Simulation summary

Q: What does DFT (r2SCAN) give for tetragonal Y3Ag2In(101) surface [P4/mmm] (13.7 Å slab)?
A: The electronic DOS in a window of about ±0.2 eV centered on the Fermi energy is 0.756 states/eV per atom.

Task: estimate the r2SCAN+rVV10 result for triclinic C10H6AgNO2 [P-1].
Answer: convex hull distance ΔE_hull 229 meV per atom, cohesive energy 5.39 eV per atom and mass per unit volume 2.32 g cm⁻³

Task: estimate the an estimate of Ce³⁺'s light (r2SCAN+U ΔSCF and a learned potential's force constants) result for monoclinic Ba2P2S6 [P21/c].
Answer: predicted Stokes shift ΔS of the Ce³⁺ activator 0.23 eV and predicted full width at half maximum of each of the two Ce³⁺ emission sub-bands at room temperature 187 meV

Q: What does DFT (r2SCAN) give for V2Mo3Cr4 [P-3m1]?
A: The Vzz(V) is 0.03 ×10²¹ V/m².

Task: estimate the DFT (r2SCAN) result for tetragonal Fe2Co4Ge2C [I4/mmm].
Answer: bulk elastic modulus 188 GPa

Task: estimate the r2SCAN+rVV10 result for Pnma Sr2Sn(100) on P2/c InTaO4(010).
Answer: ideal work of separation 1.51 J/m2, shortest interatomic distance across the interface 2.39 Å and dipole potential step across the interface -1.69 eV

Task: estimate the DFT (r2SCAN) result for orthorhombic Nb4VMo3 [Pmmm].
Answer: elastic constant C11 337 GPa, elastic constant C12 130 GPa, elastic constant C13 128 GPa, elastic constant C22 283 GPa, elastic constant C23 176 GPa and elastic constant C33 275 GPa

Task: estimate the r2SCAN+rVV10 result for tetragonal Cu2GaAlTe4(101) surface [I-4] (top layer Cu, then Te, Cu, Te and Ga, from the bulk band edges).
Answer: surface ionization potential 4.81 eV

Task: estimate the r2SCAN+rVV10 result for triclinic Tl2HgIn2Cl6 [P-1].
Answer: NN In–Cl separation 2.47 Å, NN Tl–Cl separation 3.09 Å and NN Tl–Hg separation 3.35 Å

Q: What does DFT (r2SCAN) give for tetragonal Nb4Ru5Al [P4/mmm]?
A: The ρλ along the worst axis is 41.7 ×10⁻¹⁶ Ω m² and the degree of spin polarization of the current is -5 %.

Task: estimate the r2SCAN+U result for monoclinic KCrV2O7 [P2/c] (calculated at 600 K).
Answer: cutoff frequency for 50% of the phonon heat transport in 100 nm grains 77 cm-1 and cutoff frequency for 90% of the phonon heat transport in 100 nm grains 404 cm-1

Task: estimate the r2SCAN0 result for tetragonal LaBi2O4I [P4/mmm].
Answer: calculated lowest direct band-gap energy E_dir 3.349 eV

Task: estimate the hybrid DFT (HSE06) result for C10H8N14O10 [P-1].
Answer: calculated energy gap 3.37 eV

Task: estimate the DFT (r2SCAN) result for monoclinic PbBiO2F [P21/m] (+1.5% uniaxial strain parallel to [001]) (remark: without LO-TO splitting).
Answer: maximum zone-center phonon frequency (no LO-TO splitting) 486 cm-1

Q: What does r2SCAN+SOC give for mobile electrons in monoclinic Cs2NaAsO4 [P21/m]?
A: The Seebeck coefficient S at T = 900 K and doping concentration 1e+18 cm⁻³ is -525 μV/K, the Seebeck coefficient S at T = 900 K and doping concentration 1e+19 cm⁻³ is -329 μV/K and the Seebeck coefficient S at T = 900 K and doping concentration 1e+20 cm⁻³ is -148 μV/K.

Task: estimate the DFT (PBEsol) result for hexagonal Nb2Mn3Al(10-10) surface [P63/mmc] (4.2 Å slab).
Answer: total magnetic moment per atom 0.63 μB per atom

Q: What does HSE12s+SOC give for tetragonal IrPtNi2Al4 [I4mm]?
A: The electronic DOS in a window of about ±0.2 eV centered on the Fermi energy is 0.303 states/eV per atom.

Q: What does r2SCAN+rVV10 give for triclinic P2Cl4(11-1) surface [P-1]?
A: The surface energy γ is 0.12 J/m2.

Task: estimate the DFT (r2SCAN) result for the (100) surface of Gd2SiO5 [P21/c] (ending in O over Gd, O and SiO).
Answer: vertical relaxation of surface oxygen (negative towards the centre of the slab) -0.17 Å

Q: What does DFT (r2SCAN) give for Sc3ZrSb2 [P-4m2]?
A: The total magnetic moment per atom is 0.00 μB per atom.

Task: estimate the hybrid DFT (HSE06) result for tetragonal Fe2WCSn [P4/mmm].
Answer: electronic DOS in a window of about ±0.2 eV centered on the Fermi energy 0.265 states/eV per atom, degree of spin polarisation around EF -71.26 %, G_VRH 102.4 GPa, aggregate Young's modulus Y (VRH) 252.0 GPa, elastic modulus C11 302.7 GPa and elastic modulus C12 98.65 GPa

Task: estimate the DFT (r2SCAN) result for trigonal Ba3MgTa2O9 [P-3m1].
Answer: total magnetic moment per atom 0.00 μB per atom

Q: What does r2SCAN+rVV10 shifted to the HSE06 gap give for KLiPaS3 [P21/m]?
A: The n(589 nm) at 33° from the a axis is 2.06, the refractive index n at 49° from [010] (λ = 589 nm) is 2.38 and the refractive index n at 41° from [010] (λ = 589 nm) is 2.44.

Task: estimate the DFT (r2SCAN) result for monoclinic SiO2 [C2/m].
Answer: hole effective mass along the b axis 1.0 mₑ and effective mass of holes at 3° to the bc-plane normal 6.1 mₑ